Sc<sub>4</sub>Ir<sub>7</sub>Ge<sub>6</sub> (space group Im-3m) | r²SCAN | elastic constant (C11) 346 GPa | elastic constant (C12) 117 GPa | elastic constant (C44) 111 GPa
Si(001)–WB interface | r²SCAN | interface energy 1.94 J/m²
ordered AuIn<sub>0.5</sub>Al<sub>0.5</sub>Te<sub>2</sub> (space group I-4) | r²SCAN | density 6.86 g/cm³ | energy above competing phases 43 meV/atom | cohesive energy 3.06 eV/atom
Pd<sub>2</sub>AgAu<sub>3</sub> (space group P4/mmm) | r²SCAN | states at Fermi level with spin-orbit coupling 0.40 per eV per atom